DFT results

LaZnSiSb in P1 | r2SCAN+rVV10 | volume of the unit cell 2088 Å³ | number of formula units Z 20
Pa3Si5Se2 in I4/mmm, No. 139 | r²SCAN | cell volume 396.2 Å³ | number of formula units Z 2
Sc2TiCo5Si2 in P4/mbm, No. 127 | r²SCAN | volume of the unit cell (Z = 2) 267.8 Å³
Y2SbSe in Pmmn, No. 59 | r2SCAN+rVV10 | unit cell volume 212.9 Å³ | number of atoms in the cell 8 | volume per atom 26.61 Å³
PdSnS in P213 | r²SCAN | volume of the conventional unit cell 235.6 Å³ | number of formula units Z 4
CsRb3S2 in P-4m2, No. 115 | r²SCAN | cell volume 244.9 Å³ | number of formula units Z 1
Sr3Zn6Sb2As4 in C2/m, No. 12 | GGA-PBEsol | cell volume 700.1 Å³ | number of formula units Z 2
SnSiO4 in P-42_1m, No. 113 | rigid-ion Morse (force field) | unit cell volume 120.9 Å³ | number of formula units Z 2 | volume per atom 10.08 Å³
Ga4TeSe2S in P3m1 | r2SCAN+D3(BJ) | unit cell volume 201.3 Å³ | number of formula units Z 1 | volume per atom 25.17 Å³
Mg4Au3Sn in R-3m, No. 166 | GGA-PBEsol | unit cell volume (hexagonal axes) 444.0 Å³ | number of formula units Z 3
ordered In0.4Al0.6P0.8As0.2 in Imm2, No. 44 | HSE | unit cell volume (20 atoms) 456.2 Å³
TiNb3B4 in Pmm2, No. 25 | optB86b-vdW | unit cell volume 89.90 Å³ | number of formula units Z 1
Sc2SbS in Pnma, No. 62 | PET-MAD-S 1.6 (machine-learned potential) | unit cell volume 352.4 Å³ | number of formula units Z 4
SnS2 in I-42d, No. 122 | r2SCAN+rVV10 | unit-cell volume 324.2 Å³ | number of atoms in the cell 12
TaAl3 in P4/mmm | HSE | unit cell volume (4 atoms) 66.36 Å³
Ag7Zn2Ga2 in Imm2, No. 44 | GGA-PBEsol | volume of the unit cell 356.7 Å³ | number of atoms in the cell 22
CuHg2InS4 in Pmn2_1, No. 31 | r²SCAN | cell volume 376.5 Å³ | number of atoms in the cell 16 | volume per atom 23.53 Å³
YCu3Ge in P4mm, No. 99 | GGA-PBEsol | volume of the conventional unit cell (5 atoms) 79.59 Å³
BaMgOS in P6_3mc, No. 186 | PBEsol+U+D4 | volume of the conventional unit cell (8 atoms) 173.6 Å³
GeSSe in P3m1, No. 156 | PBE+D3(BJ) | volume of the unit cell (Z = 1) 62.07 Å³
Mg6AlIn in P4/mmm | OFR2 | cell volume 167.6 Å³ | number of atoms in the cell 8
Ca2HfSnO6 in C2/m, No. 12 | LDA | volume of the unit cell 245.0 Å³ | number of atoms in the cell 20
Np in Im-3m, No. 229 | HSE | cell volume V 33.11 Å³ | number of atoms in the cell 2
Sc2RhPd in Fm-3m, No. 225 | LDA | volume of the conventional unit cell (Z = 4) 260.0 Å³
YHf3N4 in R-3m | r²SCAN | cell volume V (hexagonal axes) 293.0 Å³ | number of formula units Z 3 | volume per atom 12.21 Å³
Ca4PbI4 in C2/m, No. 12 | rev-vdW-DF2 | unit cell volume (18 atoms) 681.8 Å³
Rb2SnGeI6 in P4/mmm, No. 123 | PBEsol+D3 | cell volume 424.2 Å³ | number of formula units Z 1
Sc2Sn2O7 in Fd-3m, No. 227 | GGA-PBEsol | volume of the unit cell 1025 Å³ | number of formula units Z 8
Cu5HF4 in R-3m, No. 166 | PET-MAD-S 1.6 (machine-learned potential) | volume of the unit cell (hexagonal axes) 298.0 Å³ | number of atoms in the cell 30
elpasolite Cs2KAlF6 in Fm-3m | GGA-PBEsol | conventional cell volume 689.6 Å³ | number of atoms in the cell 40
Mg3B6C8 in P6_3, No. 173 | r²SCAN | unit cell volume (Z = 2) 328.8 Å³
TaIr in P4/mmm | SevenNet-l3i5 (machine-learned potential) | cell volume 32.30 Å³ | number of atoms in the cell 2